Calculated properties

When TlDySe2 (R-3m) is calculated with HSE06+D3, the unit cell volume (hexagonal axes, 12 atoms) is 328.4 Å³.

When potassium silver chromium oxide (K2Ag4Cr3O12) (Cmcm, orthorhombic) is calculated with r2SCAN+U, the volume of the unit cell (Z = 4) is 1241 Å³.

We ran DFT (LDA) on IrNi3Si4 (Pm) and found that its unit cell volume is 97.77 Å³ and its number of formula units Z is 1.

When rock-salt LuN is calculated with DFT-HSE06, the conventional cell volume (8 atoms) is 107.6 Å³.